rev-vdW-DF2 gives AlBAs₂ (space group P6̄m2) a unit cell volume (Z = 1) of 95.31 Å³.

r²SCAN+rVV10 gives ZrGeTe (space group P4/nmm) a unit cell volume (6 atoms) of 130.5 Å³ and a volume per atom of 21.75 Å³.

r²SCAN predicts that GaVOs₂ (space group Fm3̄m) has a unit cell volume of 217.6 Å³, a number of formula units Z of 4 and a volume per atom of 13.60 Å³.

PBEsol predicts that Mo₃NbTi₂ (space group Amm2) has a unit cell volume (12 atoms) of 189.3 Å³.

PBEsol predicts that MnNbBaAs₂ (space group I4̄m2) has a unit cell volume (10 atoms) of 217.5 Å³.

PET-MAD-S 1.6 (machine-learned potential) predicts that TlAgGeF₆ (space group F4̄3m) has a unit cell volume of 606.2 Å³, a number of formula units Z of 4 and a volume per atom of 16.84 Å³.

PET-OMAD-S (machine-learned potential) predicts that Ag₄CaSr (space group C2) has a unit cell volume of 280.9 Å³ and a number of formula units Z of 2.

GFN1-xTB (tight binding) predicts that ordered InSb₀.₂₅As₀.₇₅ (space group P4̄3m) has a unit cell volume of 237.8 Å³ and a number of atoms in the cell of 8.

r²SCAN gives TaBi₃O₇ (space group C222₁) a unit cell volume (Z = 4) of 655.2 Å³ and a volume per atom of 14.89 Å³.

r²SCAN gives K2Li4Cu9Si5 (space group P4/nmm) a unit cell volume of 664.8 Å³ and a number of atoms in the cell of 40.

CHGNet 0.3.0 (machine-learned potential) gives AlMoB MAB phase (space group Cmcm) (remark: doubtful: it relaxed to a cell whose proportions differ from the given one's by over 8%) a unit cell volume (12 atoms) of 144.9 Å³.

HSE06 gives PbB₂HfS₆ (space group R3̄) a unit cell volume (hexagonal axes, 30 atoms) of 662.9 Å³ and a volume per atom of 22.10 Å³.

r²SCAN predicts that AlTa₂Zr₃C₂ (space group P3m1) has a unit cell volume of 132.7 Å³ and a number of formula units Z of 1.

PET-OMat-S (machine-learned potential) predicts that Al₂MoTa₂W₃ (space group Pm) has a unit cell volume of 130.0 Å³ and a number of formula units Z of 1.

r²SCAN+rVV10 gives Cu₂BaTe₂ (space group Pnma) a unit cell volume (20 atoms) of 506.6 Å³ and a volume per atom of 25.33 Å³.

r²SCAN gives CoMgNaH₆ (space group F4̄3m) a unit cell volume of 329.8 Å³ and a number of atoms in the cell of 36.